* chalcopyrite AgAlS2 (I-42d): r²SCAN bulk modulus B_0 70 GPa
* CoMn (Pmma): LDA electronic density of states near the Fermi level (within about 0.2 eV) 0.975 states/eV per atom, mean magnitude of the group velocity on the Fermi surface 2.808 10⁵ m/s
* KNbO3 (P4mm), S substituting for O (next to 2 Nb), 1 in 24: PBEsol energy of substitution 4.1 eV
* MnMg6N5 (P6_3/mcm): r²SCAN unsigned quadrupole coupling constant (QCC) of Mn 6.49 MHz, highest nuclear quadrupole resonance frequency of manganese 1.95 MHz